rSCAN run on GeSi₇ (Pmm2, orthorhombic) finished: unit-cell volume = 163.5 Å³, number of formula units Z = 1, volume per atom = 20.44 Å³
PET-MAD-S 1.6 (machine-learned potential) run on Hg₈S₆TeSe (Pm, monoclinic) finished: unit-cell volume = 442.0 Å³, number of formula units Z = 1
r²SCAN run on Rh (Fm-3m, cubic) finished: unit-cell volume (4 atoms) = 54.92 Å³, volume per atom = 13.73 Å³
PET-OMAD-S (machine-learned potential) run on Ga₂PN (P4/mmm, tetragonal) finished: unit-cell volume (Z = 1) = 52.99 Å³
GGA-PBE run on ZrFe₄Co₆Cu (P4/mmm, tetragonal) finished: unit-cell volume (12 atoms) = 146.5 Å³
r²SCAN run on NaBaYF₆ (P3, trigonal) finished: unit-cell volume (9 atoms) = 127.8 Å³
r²SCAN run on SrNi2As2 (I4/mmm) finished: unit-cell volume = 181.3 Å³, number of formula units Z = 2
GGA-PBEsol run on InS (Fm-3m, cubic) finished: unit-cell volume = 174.7 Å³, number of atoms in the cell = 8, volume per atom = 21.84 Å³
r2SCAN+D4 run on Al₃SiCN₃ (Pmn2₁, orthorhombic) finished: unit-cell volume = 165.1 Å³, number of atoms in the cell = 16
GGA-PBE run on Y₂AlSi₂ (Immm, orthorhombic) finished: unit-cell volume (10 atoms) = 204.3 Å³
r2SCAN+rVV10 run on SrY₃O₅ (Cmcm, orthorhombic) finished: unit-cell volume = 526.3 Å³, number of formula units Z = 4
PET-OMAD-S (machine-learned potential) run on LiH2N (Fddd) finished: unit-cell volume = 495.5 Å³, number of atoms in the cell = 64
r²SCAN run on RuTi₂C₂N (P-3m1, trigonal) finished: unit-cell volume = 59.03 Å³, number of formula units Z = 1, volume per atom = 9.838 Å³
r²SCAN run on TiAg₂Au (I4/mmm, tetragonal) (remark: doubtful: it relaxed to a cell whose proportions differ from the given one's by over 8%) finished: unit-cell volume = 137.2 Å³, number of formula units Z = 2
r2SCAN+U+rVV10 run on NiGaAlO₄ (Imma, orthorhombic) finished: unit-cell volume = 541.5 Å³, number of formula units Z = 8, volume per atom = 9.670 Å³
r²SCAN run on HfSn3S8 (R-3m) finished: unit-cell volume (hexagonal axes, 36 atoms) = 851.3 Å³